C4H4ClN3 (space group P21/c, no. 14) | r2SCAN+rVV10 | E_form -0.02 eV per atom
α-Ta5Si3 (space group I4/mcm, no. 140), dilute-limit Ga incorporation | r2SCAN (remark: it replaces Si) | solution enthalpy at the solid solubility limit -0.09 eV | ΔV on adding the solute 2.3 Å³ per solute atom